Formula	Functional	γ_int [J m⁻²]
c-BN (001) covered by RuGa	r²SCAN	4.46